DFT results

With HSE06, we obtain for a complex of Hf replacing Si and Hf replacing Si in α-quartz silica (remark: shallow levels aren't counted) a highest stable charge of 1 e and a lowest stable charge of -1 e.
Calculations on a complex of W replacing Hf and Y replacing Hf in monoclinic hafnium oxide (P2_1/c, No. 14) with HSE06 (remark: shallow levels aren't counted) yield a highest stable charge of 1 e and a lowest stable charge of -2 e.